First-principles data

## monoclinic Ba3S4I2 (110) surface [C2/c, No. 15], top layer I, then S, from the bulk band edges
hybrid DFT (HSE06) results
surface ionisation energy: 5.93 eV

## In2PSb [I-42d], (110) surface, 8.8 Å film
hybrid DFT (HSE06) results
surface ionisation energy: 5.26 eV

## tetragonal NaLaTa2O7 (001) surface [I-4m2, No. 119]
DFT (r2SCAN) results
surface ionisation energy: 4.50 eV

## hexagonal magnesium boronitride (10-10) surface, top layer Mg2N, then Mg2B2N4, from the bulk band edges
hybrid DFT (HSE06) results
surface ionisation energy: 4.53 eV